| Formula | Theory | Remark | Theoretical gap without tail states [eV] |
|---|---|---|---|
| As27Te73 glass | hybrid DFT (HSE06) | a learned potential made the glass | 1.202 |
| amorphous Sb21Ge13Te58.1S7.9 | hybrid DFT (HSE06) | a learned potential made the glass | 1.340 |